YCr(BO3)2 (R-3) by r2SCAN => conventional cell volume (hexagonal axes) 305.4 Å³, number of atoms in the cell 30
rhombohedral Ti₃Ru₄Zn intermetallic (R3̄m) by r2SCAN => cell volume V (hexagonal axes, Z = 3) 338.0 Å³